Calculations on Pd₇PtAu₄ intermetallic (P-1) with r²SCAN yield a magnetization of 0.080 T and a Fermi-level spin polarization of -33 %.
With RPBE, we obtain for a (100) slab of Hf₇TaC₈ (hafnium tantalum carbide) (Fm-3m) (slab: large) a hydrogen adsorption energy calculated with the RPBE functional of -0.30 eV.
Calculations on H in an interstitial position (Hᵢ) in zircon-type YVO₄ with r2SCAN with HSE06 band edges yield a no-phonon line energy for hole trapping by the defect in charge state 0 of 3.52 eV, an average vibrational quantum for hole capture by a center of charge 0 of 83 meV and a free-to-bound emission peak (radiative hole capture, initial q = 0) of 2.38 eV.
With HSE, we obtain for KMnBr2F (P4/mmm) a calculated E_g of 5.0 eV.
Calculations on Ta2OCl8 (C2/m) with HSE yield a calculated minimum direct band gap of 4.20 eV, a calculated energy gap including spin-orbit interaction of 4.04 eV and a calculated direct gap E_g,dir with spin-orbit coupling included of 4.12 eV.
With r²SCAN, we obtain for Sr₂Pt₄In₃ intermetallic (Cmce) a reflectance at a wavelength of 450 nm of 48 %, a reflectance at a wavelength of 550 nm of 53 %, a reflectance at a wavelength of 633 nm of 61 % and a reflectance at a wavelength of 650 nm of 62 %.
With r²SCAN, we obtain for Y₄AuGa₁₂ intermetallic (Im-3m) an ε_2^inter(0.5 eV) of 110, an ε_2^inter(0.75 eV) of 70, an ε_2^inter(1 eV) of 59, an ε_2^inter(1.25 eV) of 46, an ε_2^inter(1.5 eV) of 39 and an ε_2^inter(2 eV) of 31.
Calculations on Ca₂MnV₂O₈·2H₂O (P-1) with r2SCAN+U yield an energy above the convex hull of 0.0 meV per atom and a volumetric mass density of 3.22 g/cm3.
Calculations on electrons in SrLa2Se4 (I-42d) with r2SCAN+SOC yield a maximum S²σ/τ at 300 K of 16 ×10¹⁰ W/(m K² s), a maximum S²σ/τ at 600 K of 34 ×10¹⁰ W/(m K² s) and a maximum S²σ/τ at 900 K of 43 ×10¹⁰ W/(m K² s).
Calculations on Li5YO4 (P2/m) with HSE yield a calculated E_g of 5.9 eV.
Calculations on Sc₃CoGa₅ intermetallic (P-62m) with r²SCAN yield an average Bader volume of Sc of 11.6 Å3, an average Bader volume of Co of 16.5 Å3 and an average Bader volume of Ga of 19.8 Å3.
Calculations on a neutral Ir vacancy (V_Ir) in IrGe₂ (iridium germanide) (Fm-3m) (24-atom cell, Ge-rich growth conditions) with r²SCAN yield an energy of formation of 1.4 eV.